compound; symmetry; system; method; remark; result
In2Ga2GeO8; C2/m; -3% biaxial strain in the (001) plane; PBEsol; -; electron effective mass m* 0.25 m0
FePaSi2O8; I-4m2; -; HSE06; -; largest magnitude of the magnetisation integrated over one Fe-centred atomic sphere 4.20 μ_B
Na3NpO4(OH)2; Fdd2, No. 43; electron transport; r²SCAN + SOC; "The undoped crystal's own electrons and holes change the coefficient by 10 μV/K or more up to 10²⁰ per cm³ at 900 K, and the second set's often at heavier doping and lower temperature too. Those values, of which some even have their sign reversed, hang on the gap, and on giving electrons and holes the same relaxation time. r2SCAN usually makes a gap too narrow. HSE06 gives these bands a gap of 3.14 eV; The electrons are so heavy that they may hop rather than move in bands, which the calculation assumes"; "highest power factor normalised by the relaxation time at room temperature 0.14 ×10¹⁰ W/(m K² s); highest power factor normalised by the relaxation time at 600 K 0.071 ×10¹⁰ W/(m K² s); highest power factor normalised by the relaxation time at 900 K 0.048 ×10¹⁰ W/(m K² s)"
SrIr2Si2; P4/nmm; -; r²SCAN; -; "nearest-neighbour Ir–Si distance 2.43 Å; nearest-neighbour Sr–Ir distance 3.20 Å"